At the PBE level, cubic tantalum carbide shows a unit cell volume (8 atoms) of 88.70 Å³ and a volume per atom of 11.09 Å³. According to MACE-MPA-0 (machine-learned potential), ordered Na5InSe1.5S2.5 in P1, no. 1 has a unit cell volume (20 atoms) of 507.5 Å³ and a volume per atom of 25.37 Å³. At the rev-vdW-DF2 level, CdI2-type hafnium ditelluride shows a unit cell volume (Z = 1) of 89.55 Å³. At the PBEsol level, ordered In0.5Al0.5As0.25Sb0.75 in R3m, no. 160 shows a unit cell volume (hexagonal axes, 24 atoms) of 724.0 Å³. According to r²SCAN+rVV10, TlCu2ICl2 in P21/m has a unit cell volume (Z = 2) of 293.9 Å³. At the r2SCAN level, α-PbO2-type tin dioxide in Pbcn, no. 60 shows a unit cell volume (Z = 4) of 142.6 Å³. At the PBEsol level, Au2ZnO4 in I4_1/a, no. 88 shows a unit cell volume (28 atoms) of 336.2 Å³. At the HSEsol level, Cu2Hg3Ga2S2Cl6 in P-1, no. 2 shows a unit cell volume of 417.0 Å³ and a number of atoms in the cell of 15. At the PBEsol level, La2RuAlO6 in Fm-3m, no. 225 (remark: doubtful) shows a unit cell volume of 454.2 Å³ and a number of formula units Z of 4. At the MS-B86bl level, chalcopyrite zinc tin nitride shows a unit cell volume (Z = 4) of 220.8 Å³. At the GFN1-xTB (tight binding) level, Ga3AlP4 in Cm, no. 8 shows a unit cell volume of 355.2 Å³ and a number of formula units Z of 2. According to AM05, NiAs-type IrSn in P63/mmc has a unit cell volume of 76.50 Å³, a number of formula units Z of 2 and a volume per atom of 19.13 Å³. At the LDA level, CClN in R3m, no. 160 shows a unit cell volume (hexagonal axes) of 156.6 Å³ and a number of atoms in the cell of 9. At the r2SCAN level, Cu2CdGeTe4 in C2, no. 5 shows a unit cell volume of 460.1 Å³ and a number of formula units Z of 2. At the r2SCAN level, ZrCu4In in F-43m, no. 216 shows a unit cell volume (24 atoms) of 348.7 Å³. According to r2SCAN, B3 beryllium sulfide has a unit cell volume (8 atoms) of 115.4 Å³.